formula, theory, remark, result
film of rhombohedral CuRhO2(01-12) on cubic C(111), r²SCAN+rVV10 with HSE06 band edges, -, valence offset (film less substrate) 0.40 eV; conduction offset (film less substrate) -2.62 eV
film of cubic ZnTe(110) on cubic KCl(100), r²SCAN+rVV10 with HSE06 band edges, -, valence offset (film less substrate) 2.90 eV; conduction offset (film less substrate) -1.66 eV
film of cubic C(110) on cubic TbNiSb(110), r²SCAN+rVV10 with HSE06 band edges, 4f levels left out, valence offset (film less substrate) -1.11 eV; conduction offset (film less substrate) 3.75 eV
film of monoclinic Cu2SiSe3(010) on monoclinic ZrSe3(001), r²SCAN+rVV10 with HSE06 band edges, -, valence offset (film less substrate) 0.03 eV; conduction offset (film less substrate) 0.50 eV
"film of monoclinic XeF4(10-2) on orthorhombic LaScO3(001), lattice match 2", r²SCAN+rVV10 with HSE06 band edges, -, valence offset (film less substrate) -0.687 eV; conduction offset (film less substrate) -1.88 eV
film of rhombohedral Sb2TeSe2(0001) on hexagonal CdSe(10-10), r²SCAN+rVV10 with HSE06 band edges, -, valence offset (film less substrate) 0.714 eV
F-43m CuI(110) on F-43m InP(110), r²SCAN+rVV10 with dielectric-dependent hybrid r²SCAN band edges, not checked against measurements, valence offset (film less substrate) 0.04 eV; conduction offset (film less substrate) 1.44 eV
film of cubic CuI(110) on rhombohedral GeTe(11-20), r²SCAN+rVV10 with HSE06 band edges, -, valence offset (film less substrate) -0.486 eV; conduction offset (film less substrate) 1.36 eV
Fm-3m LaP(100) on P63mc CdSe(10-10), r²SCAN+rVV10 with HSE06 band edges, -, valence offset (film less substrate) 0.92 eV; conduction offset (film less substrate) -0.47 eV
film of orthorhombic Sb2Se3(101) on monoclinic ZnAs2(100), r²SCAN+rVV10 with HSE06 band edges, -, valence offset (film less substrate) -0.899 eV; conduction offset (film less substrate) -0.438 eV
P-3m1 Nd2O2Se(01-11) on P4/nmm SnO(001), r²SCAN+rVV10 with HSE06 band edges, 4f levels left out, valence offset (film less substrate) -0.63 eV; conduction offset (film less substrate) 2.11 eV
"film of tetragonal CuGaS2(101) on orthorhombic OsP2(010), lattice match 2", r²SCAN+rVV10 with HSE06 band edges, -, valence offset (film less substrate) 0.0414 eV; conduction offset (film less substrate) 0.848 eV